According to r²SCAN+U, triclinic Li3CoO4 (P-1, No. 2) has a computed Eg (direct) of 0.90 eV.